First-principles data

compound & space group & system & method & remark & result \\
\hline
Ba4SnTe5 & I4, no. 79 & - & r2SCAN and r2SCAN+rVV10 & signs depend on the cell's orientation & r33 Pockels coefficient -8.40 pm/V; r51 Pockels coefficient -5.26 pm/V; r13 Pockels coefficient -1.33 pm/V; r41 Pockels coefficient 0.55 pm/V \\
La4SnSb2 & I-42d, no. 122 & - & r2SCAN+rVV10 & - & free-carrier plasma energy without interband screening 1.87 eV; lowest plasmon energy ħω_pl 13.13 eV; solar absorptance at zero transmittance 57 %; visible light transmittance of a 10 nm film 39 %; width of the hyperbolic frequency range 0.00 eV; average interband ε₂ between 800 and 2500 nm 16 \\
Ba2TiS4 & Pnma, no. 62 & holes in the valence band & r2SCAN + spin-orbit coupling & - & largest ratio of power factor to scattering time at room temperature 14 ×10¹⁰ W/(m K² s); largest ratio of power factor to scattering time at 600 K 26 ×10¹⁰ W/(m K² s); largest ratio of power factor to scattering time at 900 K 29 ×10¹⁰ W/(m K² s) \\
LaNiCuGa & R3m & -1.5% uniaxial strain along [1-100] & DFT (PBEsol) & without LO-TO splitting & ω_max(Γ) 248 cm⁻¹ \\
Mg2HfSnO6 & R3, no. 146 & - & DFT (r2SCAN) & signs depend on the cell's orientation & piezoelectric polarisation per unit strain, e11 -0.01 C/m²; piezoelectric polarisation per unit strain, e14 -0.04 C/m²; piezoelectric polarisation per unit strain, e15 0.29 C/m²; piezoelectric polarisation per unit strain, e22 0.24 C/m²; piezoelectric polarisation per unit strain, e31 -0.53 C/m²; piezoelectric polarisation per unit strain, e33 -0.47 C/m² \\
amorphous Al50Si38Zr12 oxide & - & - & r2SCAN+rVV10 & a learned potential made the glass & harmonic heat capacity at 100 K 0.225 kJ/(kg K); harmonic heat capacity at 150 K 0.374 kJ/(kg K); harmonic heat capacity at 200 K 0.501 kJ/(kg K); harmonic heat capacity at 250 K 0.606 kJ/(kg K); harmonic heat capacity at room temperature 0.690 kJ/(kg K); harmonic heat capacity at 400 K 0.811 kJ/(kg K) \\
TaRh2Pt4 & C2/m, no. 12 & - & DFT (r2SCAN) & - & plasma frequency 3.89 eV; √⟨v_F²⟩ 3.12 ×10⁵ m/s; product of resistivity and mean free path 11.3 ×10⁻¹⁶ Ω m²; smallest principal plasma frequency 3.30 eV; Drude plasma energy (maximum over directions) 4.24 eV; ρ0λ along the best axis 9.71 ×10⁻¹⁶ Ω m² \\
Ga5PAs4 & I-4m2, no. 119 & - & DFT (PBEsol) & without LO-TO splitting & ω_max(Γ) 349 cm⁻¹ \\